Computed values

Sc5SiSe4 (space group I4/m) | r²SCAN, from the optical spectrum | free-carrier plasma frequency ω_p: 4.08 eV
Y4CBi2 (space group I4/mmm) | r²SCAN+rVV10, from the optical spectrum | free-carrier plasma frequency ω_p: 3.03 eV
Pt3Pr3Sb4 (space group I-43d) | r²SCAN, from the optical spectrum | free-carrier plasma frequency ω_p: 1.47 eV
WAl4 (space group Cm) | r²SCAN, from the optical spectrum | free-carrier plasma frequency ω_p: 2.25 eV
Sn2Au7Rb4 (space group R-3m) | r²SCAN, from the optical spectrum | free-carrier plasma frequency ω_p: 2.43 eV
In2Au3Tb (space group P6_3/mmc) | r²SCAN, from the optical spectrum | free-carrier plasma frequency ω_p: 4.55 eV